Calculated properties

compound, symmetry, theory, average electron effective mass [m_e]
YAgSe2, P2/m, HSE06 hybrid DFT, 0.56